| compound | space group | theory | result |
|---|---|---|---|
| Li2ZnSiS4 | Pmn21, No. 31 | r2SCAN+rVV10 | unit cell volume 304.5 Å³; number of formula units Z 2; volume per atom 19.03 Å³ |
| C15 PuPt2 | - | GGA-PBEsol | unit cell volume (24 atoms) 436.8 Å³ |